First-principles data

MACE-MPA-0 (machine-learned potential) predicts that In2Sn (P63/mmc, #194) has a unit cell volume (6 atoms) of 164.8 Å³.
PET-MAD-S 1.6 (machine-learned potential) predicts that Ca2HgSSe2 (Cmc21, #36) has a cell volume (Z = 4) of 714.9 Å³.
DFT (r2SCAN) predicts that BiPtTe (P213, #198) has a unit cell volume of 303.8 Å³, a number of formula units Z of 4 and a volume per atom of 25.32 Å³.
hybrid DFT (HSE06) gives La3Co7Pd2 (R-3m) (remark: doubtful) a unit-cell volume (hexagonal axes, Z = 3) of 650.8 Å³.
DFT (PBEsol) gives Sr2Ni2As2N (C2/m, #12) a volume of the unit cell of 255.4 Å³, a number of formula units Z of 2 and a volume per atom of 18.24 Å³.
DFT (r2SCAN) predicts that CaCoCrWSe6 (P1, #1) has a volume of the unit cell (Z = 8) of 1750 Å³.
AM05 gives CsKRb2Mg4Sb4 (I4mm, #107) a unit cell volume of 820.5 Å³, a number of atoms in the cell of 24 and a volume per atom of 34.19 Å³.
DFT (r2SCAN) predicts that HfTiCuAu (P4mm, #99) has a volume of the conventional unit cell (Z = 1) of 66.88 Å³.